Calculated properties

Crystal; Space group; Method; Remark; Result; observed
orthorhombic Bi₄O₄Se₃; Amm2; HSE06+D3; -; "calculated smallest valence-to-conduction band separation at the same k-point 1.73 eV; calculated band gap with SOC 0.86 eV; density ρ 9.10 g/cm³; ΔE vs. competing phases 58 meV/atom"; -
rhombohedral Dy₂O₃ (dysprosium sesquioxide); R3̄c; HSE06 hybrid DFT; 4f levels left out; calculated smallest valence-to-conduction band separation at the same k-point 6.01 eV; Dy2O3 (Ia-3): band gap = 5.0 eV